Computed values

1. monoclinic Hg2CdSe3 (space group Cc, No. 9): DFT-HSE06 total magnetic moment 0.00 μB per formula unit
2. trigonal Nd2O2(CN2) (space group P-3m1, No. 164): r2SCAN+D4 (remark: 4f moments left out) total spin moment per formula unit 0.00 μB
3. orthorhombic RuONCl3 (space group Cmcm, No. 63): optB86b-vdW magnetic moment 0.00 μB per formula unit
4. cubic TiWTc2 (space group Fm-3m, No. 225): DFT-r2SCAN net moment 0.00 μB/formula unit
5. Hf5Au4 (space group I4/mmm): DFT-r2SCAN (remark: the magnetic order is undecided) net magnetic moment 0.00 μB/formula unit
6. tetragonal BaAu4Ga4 (space group P42/nmc, No. 137): DFT-r2SCAN total spin moment 0.00 μB per formula unit
7. orthorhombic UBi2 (space group Pnma, No. 62): DFT-HSE06 (remark: another spin order may be lower) total spin moment 2.55 μB per formula unit
8. orthorhombic MnMoO4 (space group Pnma, No. 62): DFT-HSE06 total magnetic moment 0.00 μB per formula unit
9. monoclinic CuCoP2O7 (space group C2, No. 5): r2SCAN0 (remark: another spin order may be lower) magnetic moment 4.00 μB per formula unit
10. Sr2CoPdAs4 (space group Amm2): DFT-r2SCAN net moment per formula unit 0.00 μB
11. Ca2GaSiAs (space group P63/mmc): DFT-HSE06 total magnetic moment per formula unit 0.00 μB
12. trigonal HfVS3Te (space group P3m1, No. 156): DFT-HSE06 (remark: another spin order may be lower) magnetic moment per formula unit 1.36 μB
13. SrLaAlO4 (space group Cmcm): DFT-r2SCAN magnetic moment 0.00 μB/formula unit
14. tetragonal MnCo5Sb (space group P4/mmm, No. 123): DFT-PBEsol net magnetic moment per f.u. 0.10 μ_B
15. hexagonal LaNb7O19 (space group P-6c2, No. 188): DFT-r2SCAN magnetic moment 0.00 μB/formula unit
16. tetragonal EuMnSbF (space group P4/nmm, No. 129): DFT-r2SCAN (remark: the magnetic order is undecided) total magnetic moment 0.00 μB per formula unit